crystal & symmetry & system & method & remark & electron band mass [mₑ] \\
\hline
TaIrGe & F-43m & - & AK13 & - & 0.29 \\
RbNaAgAs & P21/m & - & r2SCAN+rVV10 & - & 0.31 \\
C6H5N3O2 & P2_12_12_1 & - & r2SCAN+rVV10 & - & 6.90 \\
Rb3RhF6 & R-3 & - & PBEsol & - & 2.81 \\
Ag2Au2SnGeO4 & C2 & 1/1 SL & WC & - & 0.55 \\
LaYZr2O7 & Imma & - & r2SCAN & - & 0.91 \\
La3AuGeSe7 & P6_3 & - & r2SCAN+rVV10 & - & 0.65 \\
ScO2 & C2/m & +2.4% biaxial strain in the (001) plane & PBEsol & doubtful & 1.70 \\
B5N3P2 & Imm2 & - & HSE06 & - & 0.39 \\
RbCrP2O7 & P2_1/c & - & r2SCAN+U & - & 4.20 \\
K2CaP4O12 & I-4 & - & r2SCAN & - & 0.55 \\
GaTlF6 & R-3 & - & r2SCAN & - & 0.57 \\